Computed values

We ran vdW-DF-cx on TmOI (thulium oxide iodide) [P4/nmm, tetragonal] (remark: 4f moments left out) and found that its total spin moment is 0.00 μB/formula unit.

When IrCu3 [Pnma] is calculated with r²SCAN, the total spin moment is 0.00 μB/formula unit.

When Hf3CN [Fddd, orthorhombic] is calculated with r²SCAN, the total magnetic moment is 0.00 μB per formula unit.

We ran TPSSh on TiCrNaS4 [Cm, monoclinic] (remark: other calculations of this phase find no net moment) and found that its magnetic moment per formula unit is 3.00 μB.

When Al8Mg3La [P3m1, trigonal] is calculated with r²SCAN, the total magnetic moment is 0.00 μB/formula unit.

We ran HSE06+D3 on GaCdSbTe [R3m, rhombohedral] and found that its total spin moment per formula unit is 0.00 μB.

When MoCaF6 [Fm-3m, cubic] is calculated with PBEsol+SOC (remark: other calculations of this phase find no net moment), the net moment per formula unit is 2.00 μB.

We ran r2SCAN+rVV10 on NaBiS2 [Cmme] and found that its total magnetic moment is 0.00 μB per formula unit.

When PbTl2Se2 [P-3m1, trigonal] is calculated with r2SCAN+rVV10, the magnetic moment per formula unit is 0.00 μB.

When TcBi3Ag20OF31 [Cm, monoclinic] is calculated with r²SCAN (remark: the magnetic order is undecided), the total magnetic moment is 3.00 μB/formula unit.

When Be4Pd2Y [I4/mmm, tetragonal] is calculated with PBEsol, the magnetic moment per formula unit is 0.00 μB.

When stishovite (silicon(IV) oxide) is calculated with HSE06, the net magnetic moment per formula unit is 0.00 μB.

We ran r²SCAN on RhLaPO [P4/nmm, tetragonal] and found that its total magnetic moment is 0.4 μB per formula unit.

When CrTi5 [P-62m, hexagonal] is calculated with r²SCAN (remark: another spin order may be lower), the total spin moment is 2.04 μB/formula unit.

When Pu3AgRb4O12 [I4/m, tetragonal] is calculated with r2SCAN+U, the magnetic moment is 3.0 μB/formula unit.

We ran r2SCAN+rVV10 on KReO4 (potassium tetraoxorhenate(VII)) [Cmcm, orthorhombic] and found that its total spin moment is 0.00 μB/formula unit.

We ran rMS-RPBEl on MnRb2CsO4 [I-42m, tetragonal] (remark: other calculations of this phase find no net moment) and found that its total spin moment per formula unit is 2.0 μB.

We ran optB86b-vdW on Fe2Pt2Al [C2/m] (remark: another spin order may be lower) and found that its total magnetic moment is 5.47 μB/formula unit.

When Ag16Zn8SnSi7O32 [P1] is calculated with r²SCAN, the magnetic moment is 0.00 μB/formula unit.

When Rh2La3Si3 [Cmcm, orthorhombic] is calculated with r²SCAN, the total spin moment per formula unit is 0.00 μB.

When PaC (protactinium carbide) [P6_3/mmc, hexagonal] is calculated with r2SCAN+rVV10, the total spin moment is 0.00 μB per formula unit.

We ran r²SCAN on γ-phosphorus(V) nitride [Imm2, orthorhombic] and found that its magnetic moment is 0.00 μB per formula unit.

We ran WC on Fe2Pd3Cu [P4/mmm] and found that its total spin moment is 6.81 μB per formula unit.

We ran r²SCAN on Ag5CuNi8 [Amm2, orthorhombic] (remark: another spin order may be lower) and found that its total magnetic moment is 5.30 μB/formula unit.

When ZnMgCaCs3As3 [Aem2, orthorhombic] is calculated with HSE06+D3, the total spin moment is 0.00 μB per formula unit.

We ran WC on CrFePtNi [P4mm] (remark: another spin order may be lower) and found that its total magnetic moment per formula unit is 3.47 μB.

We ran r²SCAN on InPt2Ca [Cmc2_1, orthorhombic] and found that its total spin moment is 0.00 μB per formula unit.

We ran r2SCAN+D3 on columbite manganese(II) niobate (remark: D3 may have made this false; in its own antiferromagnetic order) and found that its net magnetic moment per formula unit is 0.00 μB.

We ran r²SCAN on HfRhCa2O6 [P2_1/c, monoclinic] and found that its magnetic moment is 1.0 μB per formula unit.

We ran r²SCAN on Ga8Co3Cr [P4/mmm, tetragonal] (remark: the magnetic order is undecided) and found that its total magnetic moment is 3.70 μB/formula unit.

We ran PBEsol on Al5NiW2 [P4/mmm, tetragonal] and found that its net moment per formula unit is 0.15 μB.

We ran r²SCAN on CrAgLa4O8 [Cmmm, orthorhombic] and found that its total spin moment is 0.00 μB per formula unit.